Computed values

## B2 LaMg (Pm-3m)
revPBE results
unit cell volume: 64.20 Å³
number of formula units Z: 1

## Ir-Co-Ni-Al compound Ir2CoNiAl4 (P4mm, tetragonal)
DFT (r2SCAN) results
conventional cell volume: 100.5 Å³
number of atoms in the cell: 8

## LaAsO4 (I41/amd)
hybrid DFT (HSE06) results
cell volume V (Z = 4): 358.6 Å³

## LuHOSe (P2_1/m, monoclinic)
DFT (r2SCAN) results
cell volume (Z = 2): 126.8 Å³